{"compound": "As4 In1 Rb1", "space_group": "C2", "system": "temperature: 600, bands: hse06, carriers: electrons, doping: 19", "method": "perturbation theory (r2SCAN)", "clamped-ion permittivity ε∞ used for AMSET transport calculations": 8.1}
{"compound": "Ga12 Hg1 P4 Rb4 Sb6", "space_group": "I-43m", "system": "temperature: 900, bands: hse06, carriers: electrons, doping: 19", "method": "perturbation theory (r2SCAN)", "clamped-ion permittivity ε∞ used for AMSET transport calculations": 14.2}
{"compound": "Ag1 Ga1 Mg2 S4", "space_group": "I-42m", "method": "perturbation theory (r2SCAN)", "clamped-ion permittivity ε∞ used for AMSET transport calculations": 4.8}
{"compound": "stannite Ag2ZnGeS4", "system": "temperature: 900, bands: hse06, carriers: holes, doping: 19", "method": "perturbation theory (r2SCAN)", "clamped-ion permittivity ε∞ used for AMSET transport calculations": 6.6}
{"compound": "Au3 In1 O6", "space_group": "C2/m", "method": "perturbation theory (r2SCAN)", "clamped-ion permittivity ε∞ used for AMSET transport calculations": 6.6}
{"compound": "Al1 C1 O1 Sc1", "space_group": "R-3m", "system": "temperature: 300, bands: hse06, carriers: electrons, doping: 19", "method": "perturbation theory (r2SCAN)", "clamped-ion permittivity ε∞ used for AMSET transport calculations": 7.8}
{"compound": "CsGaS2-mC16", "space_group": "C2/c", "method": "perturbation theory (r2SCAN)", "clamped-ion permittivity ε∞ used for AMSET transport calculations": 3.5}
{"compound": "Cd2 In1 Li1 Te4", "space_group": "I-42m", "method": "perturbation theory (r2SCAN)", "clamped-ion permittivity ε∞ used for AMSET transport calculations": 6.9}